At the revPBE level, ZrTaC2 in R-3m, rhombohedral shows a volume of the conventional unit cell (hexagonal axes, Z = 3) of 145.7 Å³. At the r2SCAN level, YSiI in P-3m1 shows a volume of the conventional unit cell (Z = 2) of 171.2 Å³. According to r2SCAN+U, Ca3Mn4Sc2O11 in C2/m, monoclinic has a volume of the conventional unit cell of 460.4 Å³ and a number of atoms in the cell of 40. According to PET-OMat-S (machine-learned potential), CuAgHgSnSe2Te2 in C2 has a volume of the conventional unit cell (16 atoms) of 480.9 Å³. According to r2SCAN+rVV10, SnTeS4 in P-3m1 has a volume of the conventional unit cell (Z = 1) of 142.9 Å³. According to r2SCAN, Sc6Se5 in C2/m, monoclinic has a volume of the conventional unit cell (22 atoms) of 467.9 Å³. At the SevenNet-0 (machine-learned potential) level, Co3Cu2In in C2/m, monoclinic shows a volume of the conventional unit cell of 153.1 Å³, a number of formula units Z of 2 and a volume per atom of 12.76 Å³. At the MACE-MPA-0 (machine-learned potential) level, LaYMn2Ru2P4 in C222 shows a volume of the conventional unit cell (20 atoms) of 314.6 Å³. According to SCAN, zinc metasilicate in Pm-3m, cubic has a volume of the conventional unit cell of 42.67 Å³, a number of atoms in the cell of 5 and a volume per atom of 8.534 Å³. According to r2SCAN+rVV10, Sc2BrCl3 in C2/m, monoclinic has a volume of the conventional unit cell of 568.1 Å³ and a number of formula units Z of 4. According to PBEsol, BaGeN in R-3m, rhombohedral has a volume of the conventional unit cell (hexagonal axes, 18 atoms) of 428.6 Å³. According to r2SCAN+rVV10, thallium(III) oxychloride in Pmmn, orthorhombic has a volume of the conventional unit cell of 125.3 Å³ and a number of formula units Z of 2.